First-principles data

[PET-OMat-S (machine-learned potential)] InPd2Y2 (P4/mbm, tetragonal): volume of the conventional unit cell = 223.6 Å³, number of atoms in the cell = 10, volume per atom = 22.36 Å³